Simulation summary

According to DFT-r2SCAN, CaNi4B4 (P42/n) has a quadrupole coupling size (Ni) of 7.02 MHz, a highest NQR line (Ni) of 3.95 MHz, a field gradient Vzz (B) of 1.36 ×10²¹ V/m², a field gradient's asymmetry (B) of 0.20, a quadrupole coupling size (B) of 1.33 MHz and a highest NQR line (B) of 0.670 MHz. At the DFT-r2SCAN level, Au8Zn3Al2 (Cmmm) shows an interband ε2 (3 eV) of 6.6 and an interband ε2 (5 eV) of 4.3. According to HSE06 + SOC, positive charge carriers (holes) in orthorhombic zinc oxysulphate (Cmcm) has a Seebeck coefficient at 600 K (doping 1e+18 per cm³) of 696 μV/K, a Seebeck coefficient at 600 K (doping 1e+19 per cm³) of 498 μV/K, a Seebeck coefficient at 600 K (doping 1e+20 per cm³) of 302 μV/K and a Seebeck coefficient at 600 K (doping 1e+21 per cm³) of 116 μV/K. At the r2SCAN+rVV10 level, amorphous 45B2O3-32Al2O3-23Y2O3 (mol%) (remark: a learned potential made the glass) shows an electronic dielectric constant of 2.83 and a static dielectric constant of 8.57. According to DFT-r2SCAN, monoclinic Y3RuSn3 (C2/m) has an elastic constant (C44) of 52.3 GPa, an elastic constant (C55) of 32.1 GPa, an elastic constant (C66) of 32.5 GPa, an elastic constant (C15) of -1.3 GPa, an elastic constant (C25) of 2.1 GPa and an elastic constant (C35) of 5.5 GPa. At the DFT-r2SCAN level, tetragonal Ca2IrPdN (P4/mmm) shows a shear modulus of 40.5 GPa, a Young's modulus of 106 GPa, a Poisson ratio of 0.31, a density of 7.01 g/cm³, a hydrostatic bulk modulus of 76.5 GPa and a universal anisotropy index of 4.7. At the r2SCAN with HSE06 band edges level, a hydrogen interstitial (H_i) in monoclinic Ge(SeO3)2 (P2_1/c) shows a transition level above valence band (+1/0) of 3.21 eV, a transition level below conduction band (+1/0) of 2.61 eV, a transition level above valence band (0/-1) of 4.21 eV and a transition level below conduction band (0/-1) of 1.62 eV. At the DFT-r2SCAN level, PtSi3P2 (P1) (at 300 K) shows a cubic forces at classical thermal displacements percent of harmonic of 13, a four phonon percent of heat carrying phonons scattering of 2 and a tunnelling percent of conductivity of 0.00. According to r2SCAN+D3(BJ), C10H12O8 (P-1) (at 2 GPa) has a calculated smallest direct gap of 3.248 eV. According to DFT-r2SCAN, hexagonal CaPd6Bi4 (P-6m2) has a mean Bader basin volume (Ca) of 15.5 Å³, a mean Bader basin volume (Pd) of 20.2 Å³ and a mean Bader basin volume (Bi) of 24.5 Å³. According to DFT-r2SCAN, monoclinic La2Pd2Si (C2/c) has a reflectance (450 nm) of 44 %, a reflectance (550 nm) of 53 %, a reflectance (633 nm) of 54 % and a reflectance (650 nm) of 54 %. At the DFT-r2SCAN level, LaFeCoSi2 (I-4m2) shows a field gradient Vzz (Co) of -2.47 ×10²¹ V/m², a field gradient's asymmetry (Co) of 0.00, a quadrupole coupling size (Co) of 25.1 MHz, a highest NQR line (Co) of 5.38 MHz, a field gradient Vzz (Si) of 3.54 ×10²¹ V/m² and a field gradient's asymmetry (Si) of 0.37. According to DFT-HSE06, orthorhombic In2AlP3(110) (Cmc2_1) (t_film = 4.0 Å) has a surface energy of 0.6 J/m2. According to DFT-HSE06, cubic MnPd7 (Fm-3m) (remark: not the ground state) has a bulk modulus of 164 GPa. According to DFT-HSE06, monoclinic CaInBi2 (C2/m) has a calculated band gap of 0.0 eV. At the DFT-r2SCAN level, monoclinic FeRuPt6 (C2/m) shows a mean Bader basin volume (Fe) of 9.6 Å³, a mean Bader basin volume (Ru) of 13.2 Å³ and a mean Bader basin volume (Pt) of 16.0 Å³. At the DFT-r2SCAN level, orthorhombic Y4Pd3Pt (Pmm2) shows an electrons per atom (filled shells, Y 4d) of 1.9, a band centre from the Fermi level (filled shells, Y 4d) of -2.36 eV, an electrons per atom (filled shells, Pd 4d) of 9.3, a band centre from the Fermi level (filled shells, Pd 4d) of -3.39 eV, an electrons per atom (filled shells, Pt 5d) of 9.0 and a band centre from the Fermi level (filled shells, Pt 5d) of -3.48 eV. According to DFT-r2SCAN, tetragonal ZrTi2Cu (P4/mmm) has an interband ε2 (3 eV) of 12 and an interband ε2 (5 eV) of 9.7. At the DFT-r2SCAN level, orthorhombic Y3Ga9Al2(100) (Immm) (Y3Ga9Al2 termination above Y3Ga9Al2) shows a tensile surface stress averaged over directions of 2.8 N/m. According to DFT-r2SCAN, orthorhombic CsClO2 (Cmcm) has a formation energy of -0.8 eV/atom. At the r2SCAN+rVV10 level, trigonal Cs4Au6S5 (P31m) (at T = 300 K) shows a median free path (heat carriers) of 10 nm, a median speed (heat carriers) of 1.1 km/s and a median lifetime (heat carriers) of 8.8 ps. According to r2SCAN+rVV10, La4Sb2Te (I-42d) has a shear modulus of 31 GPa and a Young's modulus of 79 GPa. At the DFT-r2SCAN level, Np(SeO3)2 (P21/c) shows an elastic constant (C11) of 143 GPa, an elastic constant (C12) of 38.0 GPa, an elastic constant (C13) of 24.3 GPa, an elastic constant (C22) of 98.8 GPa, an elastic constant (C23) of 33.3 GPa and an elastic constant (C33) of 51.3 GPa. At the rev-vdW-DF2 level, orthorhombic Na2N (Fmm2) shows an exfoliation energy of 44.5 meV/Å². At the r2SCAN with HSE06 band edges level, N on In's site in Mg2InPN4 (Pmn21) shows a transition level above valence band (+2/0) of 0.41 eV, a transition level below conduction band (+2/0) of 2.80 eV, a transition level above valence band (0/-1) of 2.18 eV, a transition level below conduction band (0/-1) of 1.03 eV, a transition level above valence band (-1/-2) of 3.06 eV and a transition level below conduction band (-1/-2) of 0.16 eV. According to r2SCAN+U shifted to the HSE06 gap, Li2FeF5 (Cmcm) has a refractive index at long wavelengths of 1.46, an electronic permittivity of 2.12, a refractive index at 589 nm of 1.47, a birefringence at long wavelengths of 0.035, a birefringence at 589 nm of 0.038 and a Abbe number of 45. At the derived from AMSET without the carriers' screening of phonons (r2SCAN's bands fitted to HSE06's, with spin-orbit coupling), and from the phonons' Boltzmann equation (r2SCAN+rVV10) level, CuZn2AlTe4 (I-42m) shows a peak figure of merit with holes at 900 K for the lattice scaled from 300 K of 0.468. At the r2SCAN+D3(BJ) level, monoclinic BClBrI (P2_1/m) (at 1 gigapascals) shows a volume of 29 Å³/atom. At the r2SCAN+rVV10 level, amorphous Ge30Sb15Se37Te18 (remark: a learned potential made the glass) shows a density of 5.09 g/cm³. At the r2SCAN+rVV10 level, amorphous 68HfO2-32SiO2 (mol%) (remark: a learned potential made the glass) shows a mean Born charge (Hf) of 4.82 e, a mean Born charge (O) of -2.19 e and a mean Born charge (Si) of 3.52 e. At the r2SCAN + SOC level, positive charge carriers (holes) in cubic indium trifluoride (Pm-3m) shows a Seebeck coefficient at 300 K (doping 1e+18 per cm³) of 849 μV/K, a Seebeck coefficient at 300 K (doping 1e+19 per cm³) of 650 μV/K, a Seebeck coefficient at 300 K (doping 1e+20 per cm³) of 452 μV/K and a Seebeck coefficient at 300 K (doping 1e+21 per cm³) of 254 μV/K. At the HSE06 + SOC level, negative charge carriers (e⁻) in monoclinic stannous phosphite (Cc) shows a Seebeck coefficient at 300 K (doping 1e+18 per cm³) of -655 μV/K, a Seebeck coefficient at 300 K (doping 1e+19 per cm³) of -458 μV/K, a Seebeck coefficient at 300 K (doping 1e+20 per cm³) of -267 μV/K and a Seebeck coefficient at 300 K (doping 1e+21 per cm³) of -109 μV/K.